PBEsol+DMFT predicts that CsCo₂P₂ (space group #139) has an electronic heat capacity coefficient γ of 5.610 mJ/(mol K²).

PBEsol+DMFT predicts that BaPdS2O (space group Cmcm) has an electronic heat capacity coefficient γ of 7.440 mJ/(mol K²).

PBEsol+DMFT gives Ti3InN (space group Pm-3m) an electronic heat capacity coefficient γ of 14.790 mJ/(mol K²).

PBEsol+DMFT gives NbGeO4 (space group Cmmm) an electronic heat capacity coefficient γ of 4.974 mJ/(mol K²).